DFT results

hybrid DFT (HSE06) gives AuPAs (No. 156) (remark: without LO-TO splitting) an ω_max(Γ) of 304 cm⁻¹.
DFT (PBEsol) gives Au8Ge (I4/mmm) (remark: without LO-TO splitting) an ω_max(Γ) of 128 cm⁻¹.